We ran PBEsol on In1 Pd2 Rh1 Sn2 Y3 (space group Amm2) and found that its unit cell volume (Z = 2) is 374.8 Å³.

When At2 Pb1 (space group P63mc) is calculated with rVV10, the unit cell volume is 270.3 Å³, the number of atoms in the cell is 6 and the volume per atom is 45.05 Å³.

We ran vdW-DF-cx on C1 Ga2 Ni2 Y1 (space group P4/mmm) and found that its unit cell volume is 82.27 Å³ and its number of formula units Z is 1.

We ran r²SCAN+rVV10 on Ag1 Bi1 Br6 Tl2 (space group P21/c) and found that its unit cell volume (20 atoms) is 635.4 Å³.